{"compound": "Si3GeN4", "space_group": "Pm", "method": "RPA@r²SCAN", "energy of mixing from SiN and GeN in the Pnnm structure [meV/atom]": 2.843}